First-principles data

With DFT (r2SCAN), we obtain for TaNb (I41/amd) an atomic volume of 18 Å^3/atom.

With r2SCAN+rVV10, we obtain for CsNaMg2As2 (P4mm) a hull distance of 42 meV atom⁻¹, an E_coh per atom of 2.72 eV per atom and a D_calc of 3.43 g/cm3.

With MACE-MPA-0 (machine-learned potential), we obtain for TaNi4 (I4/m) an atomic volume of 12 Å^3/atom.

Calculations on electrons in marcasite-type FeP2 (Pnnm) with HSE06 + SOC yield a maximum S²σ/τ at room temperature of 11 ×10¹⁰ W/(m K² s), a maximum S²σ/τ at 600 K of 33 ×10¹⁰ W/(m K² s) and a maximum S²σ/τ at 900 K of 65 ×10¹⁰ W/(m K² s).

Calculations on Ag3MoO3F3 (R3) with DFT (r2SCAN) yield a D_calc of 6.28 g/cm3, a ΔE vs. competing phases of -23 meV atom⁻¹ and an E_coh per atom of 4.12 eV per atom.

With r2SCAN+rVV10, we obtain for amorphous 57Ta2O5·43La2O3 (remark: a learned potential made the glass) a material density of 7.25 g/cm3.

With MACE-MPA-0 (machine-learned potential), we obtain for Ti5Co6Cu (Immm) (+3% [001] uniaxial strain) an atomic volume of 13 Å^3/atom.

With r2SCAN+rVV10, we obtain for TaNbSe (P4/nmm) a Ta 5d contribution to N(EF) in states per eV per Ta atom of 0.47, a Nb 4d contribution to N(EF) in states per eV per Nb atom of 0.97 and a Se 4p contribution to N(EF) in states per eV per Se atom of 0.16.

Calculations on the junction between LaScO3 and PbSn0.5Ti0.5O3 grown on PbSn0.5Ti0.5O3(001) with a dielectric-dependent hybrid + SOC (remark: this method failed a lab check: barrier for electrons) yield a conduction band offset Ec(second layer) − Ec(first layer) of -2.135 eV.

With DFT (r2SCAN), we obtain for TaWB2 (Amm2) an atomic volume of 11 Å^3/atom.

With DFT (r2SCAN), we obtain for Er2S3 (Pnma) a high-frequency edge of the phonon DOS of 350 cm-1, a mean vibrational frequency of 190 cm-1, a Debye temp. (from avg. phonon frequency) of 365 K, a maximum phonon gap width Δω_max of 14 cm-1, a zero-point energy of 35.4 meV atom⁻¹ and a specific heat cv at 298 K of 0.267 kJ/(kg K).

With DFT (r2SCAN), we obtain for Mg4CuAg2 (R-3m) an imaginary part of the dielectric constant due to interband transitions at 0.5 eV of 69, an imaginary part of the dielectric constant due to interband transitions at 0.75 eV of 72, an imaginary part of the dielectric constant due to interband transitions at 1 eV of 51, an imaginary part of the dielectric constant due to interband transitions at 1.25 eV of 25, an imaginary part of the dielectric constant due to interband transitions at 1.5 eV of 13 and an imaginary part of the dielectric constant due to interband transitions at 2 eV of 10.

With r2SCAN+rVV10 with HSE06 band edges, we obtain for a cadmium-on-tellurium antisite in Mg3CdTe4 (P-43m) a (2+/+) thermodynamic transition level above the valence band edge of 1.44 eV, a (2+/+) thermodynamic transition level below the conduction band edge of 1.31 eV, a (+/0) thermodynamic transition level above the valence band edge of 1.49 eV, a (+/0) thermodynamic transition level below the conduction band edge of 1.27 eV, a (0/-) thermodynamic transition level above the valence band edge of 2.34 eV and a (0/-) thermodynamic transition level below the conduction band edge of 0.42 eV.

With DFT (r2SCAN), we obtain for Ba2CuGe2O7 (P-421m) a specific heat cv at 298 K of 0.396 kJ/(kg K).

Calculations on SnV3O8 (Cm) with r2SCAN+U yield an elastic tensor component C44 of 45.7 GPa, an elastic tensor component C55 of 41.7 GPa, an elastic tensor component C66 of 40.9 GPa, an elastic tensor component C15 of 0.7 GPa, an elastic tensor component C25 of -0.8 GPa and an elastic tensor component C35 of 6.1 GPa.

Calculations on Ba4Ti11O26 (P1) with hybrid DFT (HSE06) yield a high-frequency dielectric constant of 4.49, an index of refraction of 2.12, a birefringence of 0.130, a normal-incidence reflectance below the band gap of 0.129 and an αe of 68.6 Å³ per formula unit.

Calculations on KMnSb (P4/nmm) with r2SCAN+rVV10 yield a computed hydrostatic deformation potential of the lowest direct gap (dE/d ln V) of 0.16 eV, a d ln M/d ln V of 0.16 and a hydrostatic bulk modulus of 28.1 GPa.

With r2SCAN with HSE06 band edges, we obtain for Sr3Be on amorphous SiO2 (remark: a learned potential made the glass; doubtful) a Schottky barrier to the valence band of 6.339 eV.

With DFT (r2SCAN), we obtain for Sr5O3 (P21/m) an E_f of -2.2 eV per atom.

Calculations on Cu2In2Se3S (C2) with hybrid DFT (HSE06) yield an atomic volume of 24 Å^3/atom.

With DFT (r2SCAN), we obtain for CdBeS2 (I-42d) (remark: signs depend on the cell's orientation) an electronic contribution to the Pockels coefficient r63 of -1.19 pm/V and an electronic contribution to the Pockels coefficient r41 of -1.28 pm/V.

With hybrid DFT (HSE06), we obtain for NaLiGa2Se4 (I-4) a computed VBM–CBM gap of 3.0 eV.

With r2SCAN+rVV10, we obtain for CoTh2I2 (C2/m) an atomic volume of 32 Å^3/atom.

Calculations on Ta3Mo2Au (P4/mmm) with DFT (r2SCAN) yield a Ta 5d contribution to N(EF) in states per eV per Ta atom of 1.02, a Mo 4d contribution to N(EF) in states per eV per Mo atom of 0.69 and an Au 5d contribution to N(EF) in states per eV per Au atom of 0.32.

Calculations on hcp Al (P63/mmc) with linear response in r2SCAN yield an EPC constant λ of 0.44. As measured, Al (phase not stated) has an electron–phonon coupling constant of 0.38 (by McMillan's formula, from Tc and Debye temperature, mu* = 0.1).

With DFT (r2SCAN), we obtain for Cu5In (P4/mmm) a CIELAB lightness L* of 85, a CIELAB a* of 1, a b* value of 14 and a C* value in CIELAB color space of 14.

Calculations on LaF3 (P63/mmc) with DFT (r2SCAN) yield a dimensionless Fröhlich coupling strength for electrons of 22.3, a Frohlich coupling strength for holes of 7.18 and an average energy of the polar longitudinal-optic modes of 50 meV.

With r2SCAN+rVV10 with HSE06 band edges, we obtain for lithium substituting for strontium in SrLaAgSe2S (Cmcm) (at the allowed chemical potentials that minimize its formation energy) (remark: further charges may be stable) a charge-state 0 formation energy (EF at the VB maximum) of 1.45 eV and a charge-state -1 formation energy (EF at the VB maximum) of 1.73 eV.

Calculations on SrMoO3 (Imma) with DFT (r2SCAN) yield an atomic volume of 13 Å^3/atom.

Calculations on Zr2TiInC (P4/mmm) with DFT (r2SCAN) yield a Zr 4d contribution to N(EF) in states per eV per Zr atom of 0.60, a Ti 3d contribution to N(EF) in states per eV per Ti atom of 0.86, an In 5s contribution to N(EF) in states per eV per In atom of 0.004, an In 5p contribution to N(EF) in states per eV per In atom of 0.054 and a C 2p contribution to N(EF) in states per eV per C atom of 0.050.

With DFT (r2SCAN), we obtain for dilute oxygen substituting for boron in La3Ni13B2 (P6/mmm) (remark: with a chemical potential of -1.02 eV for the replaced atom) a solution energy referenced to the solute's elemental chemical potential of -1.26 eV.

Calculations on the magnesium self-interstitial in B4 MgSe (at the allowed chemical potentials that minimize its formation energy) with r2SCAN+rVV10 with HSE06 band edges (remark: further charges may be stable) yield a charge-state +2 formation energy (EF at the VB maximum) of -3.48 eV.